DFT results

r2SCAN+rVV10 with HSE06 band edges predicts that monolayer phosphorene on Ti(10-10) (remark: the sheet didn't stay whole; this method failed a lab check: a barrier's change between two contacts, against spectra) has an electron injection barrier of 1.06 eV and a hole injection barrier of 0.459 eV.

r2SCAN+U predicts that monoclinic LaCo$_{3}$O$_{6}$ (C2/m) (300 K) has a median mean free path Λ of thermal energy carriers of 34 nm, a median phonon group velocity (heat-carrying modes) of 4.1 km s⁻¹ and a median τ$_{ph}$ (heat carriers) of 7.7 ps.

HSE06 gives Fe2Pd2Ni5 (C2/m) (+1.5% biaxial strain in the (010) plane) a net magnetization of 1.27 μB per atom.

PET-OMat-S (machine-learned potential) predicts that tetragonal Y$_{2}$Sc$_{2}$Sn$_{2}$N (I4/mmm) has a lowest zone-center optical phonon frequency (negative if imaginary) of 83.47 cm-1.

r2SCAN+rVV10 with HSE06 band edges predicts that F on Te's site in Ba5SnTe6 (C2/m) (site 8j at 0.24 0.34 0.74, in the growth that favours it most) has a formation energy with the Fermi level at midgap of 1.41 eV.

HSE06 predicts that Li₂RbBN₂ (#139) has a theoretical smallest direct band-gap energy E$_{g}$,dir of 4.88 eV and a theoretical band gap in the presence of spin-orbit coupling of 4.45 eV.

r2SCAN+rVV10 predicts that monoclinic KNaAuP (P2$_{1}$/m) has an effective hole mass parallel to b of 0.73 m₀, a hole effective mass m$_{h}$* at 5° from the (001) normal of 1.5 m₀ and a hole effective mass m$_{h}$* at 5° from [100] of 6.8 m₀.

HSE06 gives rhombohedral CaTiTa$_{3}$V$_{2}$Co$_{2}$Ru$_{4}$Sb$_{7}$ (R3m) a theoretical energy band gap of 0.63 eV.

HSE06 + spin-orbit coupling predicts that conduction-band electrons in hexagonal Ba$_{3}$Sc$_{2}$TeO$_{9}$ (P6$_{3}$mc) has a thermoelectric power (TEP) at 900 K with doping of 1e+18 per cubic centimetre of -613 μV/K, a thermoelectric power (TEP) at 900 K with doping of 1e+19 per cubic centimetre of -416 μV/K, a thermoelectric power (TEP) at 900 K with doping of 1e+20 per cubic centimetre of -223 μV/K and a thermoelectric power (TEP) at 900 K with doping of 1e+21 per cubic centimetre of -64 μV/K.

r2SCAN gives orthorhombic CuAg$_{4}$Ga$_{2}$ (Cmmm) a bulk modulus B$_{0}$ of 95 GPa.

r2SCAN gives Ni4AuIn (C2/m) a mean density of states in a window of roughly ±0.2 eV centred on E$_{F}$ of 1.198 states/eV per atom.

HSE06 gives C8H7CuF3N4O4S (Cc) a largest absolute integrated magnetization in any Cu atomic sphere of 0.74 Bohr magnetons.